crystal; symmetry; system; functional; remark; result
YInF4; C2/c; -; r2SCAN meta-GGA; -; atomic volume 18 Å^3/atom
Zr3AlC2 MAX phase; -; free holes; r2SCAN + SOC; The undoped crystal's own electrons and holes change the coefficient by 10 μV/K or more up to 10²¹ per cm³ at 300 K, up to 10²¹ at 600 K and up to 10²¹ at 900 K, and the second set's often at heavier doping and lower temperature too. Those values hang on the overlap, and on giving electrons and holes the same relaxation time. r2SCAN can close a real gap. HSE06 gives these bands no gap; "Seebeck coefficient S at T = 900 K and doping concentration 1e+18 cm⁻³ 14 μV/K; Seebeck coefficient S at T = 900 K and doping concentration 1e+19 cm⁻³ 14 μV/K; Seebeck coefficient S at T = 900 K and doping concentration 1e+20 cm⁻³ 15 μV/K; Seebeck coefficient S at T = 900 K and doping concentration 1e+21 cm⁻³ 16 μV/K"